Simulation summary

With HSE06, we obtain for LaMgON (No. 26) a calculated band gap of 2.0 eV.
Calculations on Nb<sub>2</sub>CTeSe (No. 156) with HSE06 yield a calculated band gap of 0.0 eV.
Calculations on Rb<sub>3</sub>Ga<sub>13</sub>As<sub>10</sub> (No. 200) with HSE06 yield a calculated band gap of 0.2 eV.
Calculations on C<sub>13</sub>H<sub>15</sub>O<sub>4</sub>P (No. 4) with HSE06 yield a calculated band gap of 3.8 eV.
Calculations on LaSc<sub>3</sub>O<sub>6</sub> (No. 146) with r²SCAN yield a calculated band gap of 4.8 eV.
Calculations on MgMnIn<sub>4</sub>Se<sub>8</sub> (No. 160) with LDA (remark: not the ground state) yield a calculated band gap of 0.0 eV.
Calculations on BaCuMgInSe<sub>4</sub> (No. 82) with DD-RSH-CAM with spin-orbit coupling yield a calculated band gap of 2.2 eV.
With HSE06, we obtain for SrAgFe<sub>2</sub>Cl<sub>8</sub> (No. 12) a calculated band gap of 1.4 eV.
Calculations on AcHI<sub>2</sub> (No. 160) with r2SCAN+rVV10 yield a calculated band gap of 3.9 eV.
With HSE06, we obtain for Ba<sub>2</sub>CrH<sub>6</sub> (No. 225) a calculated band gap of 0.0 eV.
With r²SCAN, we obtain for O3-type NaCrS<sub>2</sub> (No. 166) a calculated band gap of 1.8 eV.
With CAM-B3LYP, we obtain for Sr12Si3GeO4 (Pm) (-1.5% uniaxial strain along [001]) a calculated band gap of 3.1 eV.
Calculations on HfSi2N4 (Pnma) with r2SCAN+rVV10 yield a calculated band gap of 2.8 eV.
With HSE06, we obtain for Sr<sub>2</sub>Ni<sub>2</sub>InSn<sub>5</sub> (No. 38) a calculated band gap of 0.0 eV.
Calculations on K3TlAt4 (P63/mmc) with HSE06 yield a calculated band gap of 3.6 eV.
With r²SCAN, we obtain for TaNiSi (No. 216) (at 10 GPa) a calculated band gap of 0.0 eV.
With G0W0 with spin-orbit coupling, we obtain for Zn<sub>3</sub>SiAs<sub>2</sub>S<sub>2</sub> (No. 115) a calculated band gap of 1.8 eV.
With HSE06, we obtain for LiLaHf<sub>2</sub>N<sub>4</sub> (No. 63) a calculated band gap of 0.9 eV.
With PBEsol+D4, we obtain for a sheet of AuInTe2 (Pccm) (2 layers) a calculated band gap of 0.7 eV.
Calculations on Ti<sub>2</sub>SbTe<sub>2</sub> (No. 166) with HSE06 yield a calculated band gap of 0.0 eV.
With HSE06, we obtain for Mg2Cd3SeTe4 (I4mm) a calculated band gap of 0.0 eV.
Calculations on Ca2FeMoO6 (C2/m, No. 12) with HSE06 yield a calculated band gap of 1.0 eV.
With HSEsol+SOC, we obtain for InAl3P2Sb2 (Cm) a calculated band gap of 1.4 eV.
Calculations on CsRbCd<sub>2</sub>Cl<sub>6</sub> (No. 31) with HSE06 yield a calculated band gap of 3.4 eV.
Calculations on AcHO (No. 166) with HSE06 yield a calculated band gap of 4.4 eV.
Calculations on MgMn<sub>2</sub>F<sub>6</sub> (No. 136) with HSE06 yield a calculated band gap of 5.2 eV.
With r2SCAN+D3(BJ), we obtain for Ge2STe3 (Cm) (-0.8% biaxial strain in the (001) plane) a calculated band gap of 0.1 eV.
Calculations on NaBa<sub>3</sub>AuO<sub>6</sub> (No. 167) with r²SCAN yield a calculated band gap of 2.3 eV.
With r2SCAN+rVV10, we obtain for CuCoCr<sub>2</sub>Te<sub>6</sub> (No. 8) a calculated band gap of 0.0 eV.
Calculations on ZnMnP2O7 (P-1) with r2SCAN+U yield a calculated band gap of 3.6 eV.
With HSE06+D3(BJ), we obtain for C<sub>6</sub>F<sub>4</sub>Br<sub>2</sub> (No. 14) (at the lattice parameters of C<sub>6</sub>F<sub>4</sub>I<sub>2</sub>) a calculated band gap of 4.4 eV.
Calculations on Mg<sub>30</sub>CrTiO<sub>32</sub> (No. 123) with HSE06 yield a calculated band gap of 2.0 eV.